The (10-10) surface of PbSb2O6-type CaSb2O6 (space group P-31m) (ending in half a plane of CaO2 over Sb) was studied in r2SCAN meta-GGA, where its surface formation energy equals 1.49 J/m^2.
Within r2SCAN meta-GGA, the (01-12) surface plane of Fe3Hf2V (space group #166) (terminated by a half layer of VFe, with Hf beneath) is found to have a surface formation energy of 2.63 J/m^2.
Within HSE06 hybrid DFT, the (010) surface plane of GaIn2Mg3 (space group #65) (20.4 Å thick film) (remark: doubtful: it includes the strain energy of another functional's geometry) is found to have a surface formation energy of 0.65 J/m^2.
The (100) surface of CsCl-type LiPd (space group Pm-3m) was studied in GGA-PBEsol, where its surface formation energy equals 1.33 J/m^2.
Within r2SCAN meta-GGA, the (100) surface plane of Ba2BiHgSb (space group #36) (7.4 Å thick film) is found to have a surface formation energy of 0.57 J/m^2.
Within r2SCAN meta-GGA, the (10-3) surface plane of Na4Ni5O10 (space group #2) is found to have a surface formation energy of 0.71 J/m^2.
Within HISS, the (100) surface plane of AlBP2 (space group #31) (15.5 Å thick film) (remark: doubtful: it includes the strain energy of another functional's geometry) is found to have a surface formation energy of 0.56 J/m^2.
The (11-20) surface plane of BeCdSSe (space group #156) (17.1 Å thick film) was studied in HISS (remark: doubtful: it includes the strain energy of another functional's geometry), where its surface formation energy equals -0.09 J/m^2.
The (101) surface plane of Pd3Se (space group #63) was studied in r2SCAN meta-GGA, where its surface formation energy equals 0.90 J/m^2.
The (100) surface plane of STi2Zr (space group #63) was studied in r2SCAN meta-GGA, where its surface formation energy equals 1.92 J/m^2.
Within r2SCAN meta-GGA, the (100) surface plane of H7Na3Ru (space group #136) is found to have a surface formation energy of 0.34 J/m^2.
Within r²SCAN+rVV10, the (010) surface plane of BiBrO2Ra (space group #63) is found to have a surface formation energy of 0.43 J/m^2.
Within r2SCAN meta-GGA, the (011) surface plane of LaP5 (space group #11) (P-terminated, with P, P and P beneath) is found to have a surface formation energy of 0.65 J/m^2.
Within r2SCAN meta-GGA, the (110) surface plane of Co8Mn (space group #139) is found to have a surface formation energy of 2.33 J/m^2.
The (20-21) surface of Mg3In (space group P63/mmc) was studied in DFT-LDA, where its surface formation energy equals 0.71 J/m^2.
The (013) surface of ZrW4O12 (space group P21/c) was studied in r²SCAN+rVV10, where its surface formation energy equals 1.17 J/m^2.